Computed values

kesterite ZnCu2GeS4 by HSE -> total spin moment 0.00 μB/formula unit
Be7SiN6 (C222) by r²SCAN -> total spin moment 0.00 μB/formula unit
Ni5Pd2Fe (I4/mmm) by PBEsol+SOC -> total spin moment 6.36 μB/formula unit
Ta2Os2Ir4GaCu3S16 (I-42m) by HSE -> total spin moment 0.00 μB/formula unit
Ni2S3 (R-3) by r²SCAN -> total spin moment 0.1 μB/formula unit
GdCaSeS (P4mm) by HSE (remark: not the ground state) -> total spin moment 7.23 μB/formula unit
Sr2ZrSe4 (Pbam) by r²SCAN -> total spin moment 0.00 μB/formula unit
CuB3As2S2 (Pmn21) by r²SCAN -> total spin moment 0.00 μB/formula unit
HfS2 (P63mc) by r2SCAN+rVV10 -> total spin moment 0.00 μB/formula unit
SrB2Se4 (P21/c) by r²SCAN -> total spin moment 0.00 μB/formula unit
AgGeON (Pmc21) by HSE -> total spin moment 0.00 μB/formula unit
Sc2NiLi6O7 (P-1) by r2SCAN+rVV10 -> total spin moment 0.00 μB/formula unit